Simulation summary

Crystal  Space group  Theory  VB1–VB2 splitting in the spin channel of the VBM [eV]
Na2MnPuS4  P2/m  DFT-r2SCAN  0.26